Simulation summary

Within DFT (r2SCAN), orthorhombic PdHfO4 (No. 74) is found to have a unit cell volume (24 atoms) of 272.9 Å³ and a volume per atom of 11.37 Å³.

Within DFT (PBEsol), LiVF6 (C2/m) (remark: doubtful: two programs disagree under PBEsol) is found to have a unit cell volume of 215.6 Å³, a number of formula units Z of 2 and a volume per atom of 13.48 Å³.

Within PET-OMat-S (machine-learned potential), orthorhombic CaTiO3 (No. 38) is found to have a unit cell volume of 120.3 Å³ and a number of formula units Z of 2.

Within r2SCAN+rVV10, tetragonal HfTaSe (No. 129) is found to have a unit cell volume of 119.2 Å³ and a number of formula units Z of 2.

hexagonal LaNiBi (No. 194) was studied in DFT (PBE), where its unit cell volume equals 151.7 Å³, its number of atoms in the cell equals 6 and its volume per atom equals 25.28 Å³.

Within DFT (LDA), TaAl (P21/m) is found to have a unit cell volume (4 atoms) of 64.02 Å³.

rhombohedral MgLaAg2 (No. 166) was studied in DFT (r2SCAN), where its unit cell volume (hexagonal axes) equals 288.6 Å³, its number of atoms in the cell equals 12 and its volume per atom equals 24.05 Å³.

Within DFT (PBEsol), monoclinic Ba3Zn2P4 (No. 12) is found to have a unit cell volume (18 atoms) of 446.5 Å³.

cubic ZrPtSn (No. 216) was studied in DFT (r2SCAN), where its unit cell volume equals 259.4 Å³, its number of atoms in the cell equals 12 and its volume per atom equals 21.62 Å³.

orthorhombic Rb2PdTe (No. 63) was studied in hybrid DFT (HSE06), where its unit cell volume (Z = 4) equals 570.4 Å³.

Within DFT (PBEsol), rhombohedral NaHSe (No. 166) is found to have a unit cell volume (hexagonal axes) of 334.7 Å³ and a number of formula units Z of 6.

Pb2Sn3Te5 (R-3m) was studied in DFT (r2SCAN), where its unit cell volume (hexagonal axes, 30 atoms) equals 1002 Å³.

rhombohedral Mg2GaN (No. 166) was studied in DFT (LDA), where its unit cell volume (hexagonal axes, 12 atoms) equals 181.9 Å³.

trigonal MgZn2As2 (No. 164) was studied in DFT (r2SCAN), where its unit cell volume (Z = 1) equals 95.05 Å³ and its volume per atom equals 19.01 Å³.

trigonal AlGeSe (No. 164) was studied in HSE06+D3, where its unit cell volume equals 139.8 Å³ and its number of atoms in the cell equals 6.

Within PET-MAD-S 1.6+D3(BJ) (machine-learned potential), monoclinic PoSe2 (No. 12) is found to have a unit cell volume of 175.5 Å³, a number of formula units Z of 2 and a volume per atom of 29.25 Å³.